ScCo$_4$Ge$_6$ [I$\bar{4}$2m]; r²SCAN; bulk modulus: 148 GPa
L10 FePd [P4/mmm]; r2SCAN+DMFT at 600 K with a fixed double counting, paramagnetic; paramagnet's gap by DMFT: 0.0 eV; largest instantaneous local moment along one axis by DMFT: 2.88 μB; paramagnet's largest lasting local moment along one axis by DMFT: 2.71 μB
IrRh$_7$ [Fm$\bar{3}$m], nickel substituting for iridium, 1 out of 4; r²SCAN; substitution energy: 0.16 eV
BiGaAsO6 [P-31c]; r²SCAN; width of hyperbolic range: 0.00 eV; mean interband ε2 from 800 to 2500 nm: 0.95